First-principles data

With DFT (PBEsol), we obtain for Mg2GeSiO6 (Cc) a unit cell volume of 421.8 Å³, a number of formula units Z of 4 and a volume per atom of 10.55 Å³.
With r2SCAN meta-GGA, we obtain for ZnHg2SSe2 (Cmc21) a unit cell volume of 619.0 Å³ and a number of formula units Z of 4.
Calculations on α-polonium with r²SCAN+rVV10 yield a unit cell volume (1 atom) of 36.47 Å³.
Calculations on Nb₄C₅ (I4/m) with DFT (PBEsol) yield a unit cell volume of 213.3 Å³, a number of formula units Z of 2 and a volume per atom of 11.85 Å³.
With PET-OMat-S+D3(BJ) (machine-learned potential), we obtain for guanajuatite (bismuth selenide) a unit cell volume (20 atoms) of 546.2 Å³.
With r²SCAN+D3, we obtain for barium azide (P2₁/m) a unit cell volume of 224.6 Å³ and a number of formula units Z of 2.
Calculations on MgTaNbO6 (P-421m) with PET-OMat-S (machine-learned potential) yield a unit cell volume (Z = 2) of 212.9 Å³.
Calculations on Mg₂CdZnTe₄ (C2) with DFT (PBEsol) yield a unit cell volume of 1029 Å³ and a number of formula units Z of 4.
With HSEsol, we obtain for CuGa3Sb2Te2 (P-4m2) a unit cell volume (Z = 1) of 219.0 Å³.
With DFT-LDA, we obtain for Ga₂AlSb₃ (P3m1) a unit cell volume of 335.0 Å³ and a number of atoms in the cell of 12.
Calculations on W₂Ta (I4/mmm) with EAM (force field) yield a unit cell volume (6 atoms) of 98.65 Å³.
With DFT (PBEsol), we obtain for PtCu₂O₄ (I4₁/a) a unit cell volume of 298.1 Å³ and a number of formula units Z of 4.
Calculations on Pt₃In₂Sb (Cmcm) with r2SCAN meta-GGA yield a unit cell volume (Z = 4) of 488.4 Å³ and a volume per atom of 20.35 Å³.
With r²SCAN+rVV10, we obtain for LaGeSe₃ (P2₁/c) a unit cell volume of 500.2 Å³ and a number of formula units Z of 4.
Calculations on CoPt₃ (Pmmm) with MEAM (force field) yield a unit cell volume of 57.40 Å³ and a number of formula units Z of 1.
Calculations on NbVO₅ (Cc) with PET-OMat-S (machine-learned potential) yield a unit cell volume of 331.2 Å³ and a number of formula units Z of 4.
With DFT (PBEsol), we obtain for Ta3Ru4Ga (C2/m) a unit cell volume of 238.8 Å³, a number of atoms in the cell of 16 and a volume per atom of 14.93 Å³.
Calculations on Cr2SnTe5 (P21/m) with r²SCAN+rVV10 yield a unit cell volume of 866.9 Å³ and a number of atoms in the cell of 32.
With DFT (PBEsol), we obtain for ordered InSb₀.₅As₀.₅ (P-4m2) a unit cell volume (4 atoms) of 124.4 Å³.
With DFT (PBEsol), we obtain for Mn2CuIn3 (P4/mmm) a unit cell volume of 99.05 Å³ and a number of formula units Z of 1.
Calculations on NaCo₅S₈ (C2/m) with r2SCAN meta-GGA yield a unit cell volume (Z = 2) of 441.8 Å³ and a volume per atom of 15.78 Å³.
Calculations on NiRhF₆ (P312) with PET-OMat-S (machine-learned potential) yield a unit cell volume of 96.26 Å³ and a number of formula units Z of 1.
With r2SCAN meta-GGA, we obtain for Y2NbMnSi2 (P-4m2) a unit cell volume (Z = 1) of 120.3 Å³.
Calculations on anatase titanium dioxide with HSEsol yield a unit cell volume of 132.8 Å³ and a number of formula units Z of 4.
Calculations on BaNbAuAs₂ (I-4m2) with MACE-MPA-0 (machine-learned potential) yield a unit cell volume (10 atoms) of 245.2 Å³ and a volume per atom of 24.52 Å³.
With TPSS, we obtain for D019 MoIr₃ a unit cell volume (8 atoms) of 115.9 Å³.
Calculations on AuCO₃ (R-3c) with DFT (PBEsol) yield a unit cell volume (hexagonal axes, 30 atoms) of 347.2 Å³.
With HSE06 hybrid DFT, we obtain for Co₂NiPtCu₆ (Pm) (remark: doubtful: the cell isn't fully relaxed) a unit cell volume of 125.3 Å³, a number of atoms in the cell of 10 and a volume per atom of 12.53 Å³.
With PET-OMat-S (machine-learned potential), we obtain for NbCoNiAl (P4mm) a unit cell volume (4 atoms) of 52.16 Å³.
With PET-OMat-S (machine-learned potential), we obtain for Ga₂NAs (Pmn2₁) a unit cell volume (Z = 2) of 135.1 Å³.
Calculations on Mg₃MnScN₄ (C2/m) with r2SCAN meta-GGA yield a unit cell volume of 419.8 Å³ and a number of atoms in the cell of 36.
With r²SCAN+D3, we obtain for orthorhombic strontium hafnate (Pnma) a unit cell volume of 271.0 Å³ and a number of formula units Z of 4.